DFT results

| formula | symmetry | theory | energy separation between the two highest valence bands [eV] |
|---|---|---|---|
| scandium indium fluoride ScIn3F6 | Fmmm, no. 69 | DFT-r2SCAN | 0.00 |
| neodymium copper scandium sulfide Nd2CuScS5 | Cmc21, no. 36 | DFT-r2SCAN | 0.24 |
| CH6BeCl3P | Pc | r2SCAN+rVV10 | 0.00 |
| cesium aluminum oxide Cs3AlO3 | P21/c, no. 14 | DFT-r2SCAN | 0.00 |
| Ca-Mg-Bi compound Ca2MgBi2 | Cmc21, no. 36 | r2SCAN+rVV10 | 0.13 |
| cesium scandium vanadium oxide CsScV2O7 | C2, no. 5 | DFT-r2SCAN | 0.07 |
| potassium lanthanum silver antimonide KLaAg2Sb2 | P-3m1, no. 164 | r2SCAN+rVV10 | 0.00 |
| beryllium cadmium tin phosphide BeCdSn2P4 | I-4, no. 82 | DFT-r2SCAN | 0.00 |
| palmierite-type Ba3(PO4)2 | - | DFT-r2SCAN | 0.00 |
| K2CuHCl6 | P21/c, no. 14 | r2SCAN+rVV10 | 0.00 |
| C32H30N4O10 | P-1 | r2SCAN+rVV10 | 0.07 |
| BaBi2Ta2O9 | Cmc21 | DFT-r2SCAN | 0.00 |
| Al5C3N | P63/mmc | DFT-r2SCAN | 0.00 |
| potassium barium copper hydride KBaCuH4 | P21/m, no. 11 | DFT-r2SCAN | 0.23 |
| CsTlAl2Cl8 | R-3 | r2SCAN+rVV10 | 0.42 |
| calcium zirconium tungsten nitride Ca3Zr3WN8 | R-3m, no. 166 | DFT-r2SCAN | 0.00 |
| RbAsClF3 | P-1, no. 2 | DFT-r2SCAN | 0.04 |
| Na2SrAsH | P4/mmm, no. 123 | DFT-r2SCAN | 0.00 |
| C12H24N6O6S4 | P-1, no. 2 | r2SCAN+rVV10 | 0.31 |
| strontium titanium oxide Sr2Ti7O16 | R-3, no. 148 | DFT-r2SCAN | 0.00 |
| BaTiS3 | Pnma | DFT-r2SCAN | 0.00 |
| C16H32Cl2Ga2N2O2 | P-1, no. 2 | r2SCAN+rVV10 | 0.13 |
| Mg2ZnF6 | Pnnm | DFT-r2SCAN | 0.00 |
| rubidium lead cerium selenide Rb2PbCeSe4 | P2/m, no. 10 | r2SCAN+rVV10 | 0.50 |
| RbAgCdCl4 | P21/m | r2SCAN+rVV10 | 0.28 |
| C4H8BrNO2 | P212121, no. 19 | r2SCAN+rVV10 | 0.00 |
| silver bismuth telluride Ag5BiTe4 | Pmmn, no. 59 | r2SCAN+rVV10 | 0.00 |
| potassium yttrium zirconium selenide K3Y3ZrSe8 | R-3m, no. 166 | r2SCAN+rVV10 | 0.00 |
| K5CuPoO2 | P4/mmm, no. 123 | r2SCAN+rVV10 | 0.00 |
| Ag2HgI3Br | Cm, no. 8 | r2SCAN+rVV10 | 0.00 |
| C6H8ClCuN2 | C2/c | r2SCAN+rVV10 | 0.00 |
| Tl2GeCl2F4 | C2/m, no. 12 | r2SCAN+rVV10 | 0.34 |